{"formula": "MgHgZn2Te2Se2", "sg": "P1", "xc": "r2SCAN meta-GGA", "unit cell volume [Å³]": 225.2, "number of formula units Z": 1}
{"formula": "Mg4La4N4SO3", "sg": "Cm", "xc": "DFT (PBEsol)", "unit cell volume (32 atoms) [Å³]": 551.5, "volume per atom [Å³]": 17.23}
{"formula": "LuGa2AlO6", "sg": "R3", "xc": "DFT (PBE)", "volume of the conventional unit cell (hexagonal axes, 30 atoms) [Å³]": 317.9}
{"formula": "FeRh4Zn2Sn", "sg": "P4/mmm", "xc": "DFT-LDA", "volume of the unit cell (8 atoms) [Å³]": 108.0, "volume per atom [Å³]": 13.50}